DFT results

LiSbO2 (space group P21/m)
functional: MACE-MPA-0+D3(BJ) (machine-learned potential)
remark: doubtful: it relaxed to a cell whose proportions differ from the given one's by over 8%
conventional cell volume: 111.8 Å³
number of formula units Z: 2
volume per atom: 13.98 Å³

La2SnTe (space group I41/amd)
functional: r2SCAN
conventional cell volume (Z = 4): 565.3 Å³

Ga₂La (space group P6/mmm, #191)
functional: r2SCAN
conventional cell volume (3 atoms): 71.71 Å³
volume per atom: 23.90 Å³

NiWB₂ (space group Cmcm, #63)
functional: r2SCAN
conventional cell volume (Z = 4): 144.8 Å³

Ga₅SeS₄ (space group Immm, #71)
functional: r2SCAN
conventional cell volume (20 atoms): 366.8 Å³
volume per atom: 18.34 Å³

HgBi2 (space group P-3m1)
functional: PBEsol
remark: doubtful: it relaxed to a cell whose proportions differ from the given one's by over 8%
conventional cell volume: 92.58 Å³
number of atoms in the cell: 3

Zr5CTe3 (space group Cmmm)
functional: PBEsol
conventional cell volume (Z = 4): 847.4 Å³

Ti₃NbO₈ (space group C2/m, #12)
functional: MACE-MPA-0 (machine-learned potential)
conventional cell volume: 267.9 Å³
number of formula units Z: 2
volume per atom: 11.16 Å³

Mg₃Li₂Si₂ (space group R3m, #160)
functional: r2SCAN
conventional cell volume (hexagonal axes, 21 atoms): 383.9 Å³
volume per atom: 18.28 Å³

ilmenite CdSnO3 (space group R-3)
functional: WC
conventional cell volume (hexagonal axes): 396.8 Å³
number of formula units Z: 6

Ni₂VNb (space group Imma, #74)
functional: HSE03
conventional cell volume (16 atoms): 208.4 Å³

Pd₂YB₂C (space group I4/mmm, #139)
functional: r2SCAN
conventional cell volume: 151.9 Å³
number of atoms in the cell: 12
volume per atom: 12.66 Å³

Ti₄Ag₃LaO₁₂ (space group Im3̄, #204)
functional: r2SCAN
conventional cell volume: 447.6 Å³
number of atoms in the cell: 40
volume per atom: 11.19 Å³

Na3Fe7O12 (space group C2/m)
functional: r2SCAN+U
conventional cell volume: 481.8 Å³
number of formula units Z: 2

PtCaH₂ (space group R3̄m, #166)
functional: r2SCAN
conventional cell volume (hexagonal axes): 172.4 Å³
number of atoms in the cell: 12
volume per atom: 14.37 Å³

BiSbTe₃ (space group R3m, #160)
functional: SevenNet-l3i5+D3(BJ) (machine-learned potential)
conventional cell volume (hexagonal axes, Z = 3): 486.9 Å³

Al₂Ca₂O₅ (space group Ima2, #46)
functional: r2SCAN
conventional cell volume: 406.1 Å³
number of atoms in the cell: 36

Al₄Si₂SeS (space group I4̄2m, #121)
functional: r2SCAN
conventional cell volume: 360.5 Å³
number of atoms in the cell: 16

Mo₂KSbO₈ (space group P1̄, #2)
functional: r2SCAN
conventional cell volume: 372.2 Å³
number of formula units Z: 2
volume per atom: 15.51 Å³

Sn₄Ba (space group Cmcm, #63)
functional: r2SCAN
conventional cell volume: 613.6 Å³
number of atoms in the cell: 20

Bi₂FeF₈ (space group C2/m, #12)
functional: SevenNet-l3i5 (machine-learned potential)
conventional cell volume: 331.4 Å³
number of atoms in the cell: 22

CuAl₂ (space group C2/m, #12)
functional: PET-OMAD-S (machine-learned potential)
conventional cell volume: 169.8 Å³
number of atoms in the cell: 12
volume per atom: 14.15 Å³

MgKAs (space group P4/nmm, #129)
functional: PBE
conventional cell volume: 164.3 Å³
number of formula units Z: 2
volume per atom: 27.38 Å³

Rb₂SbP (space group P2₁2₁2₁, #19)
functional: r2SCAN+rVV10
conventional cell volume: 571.4 Å³
number of formula units Z: 4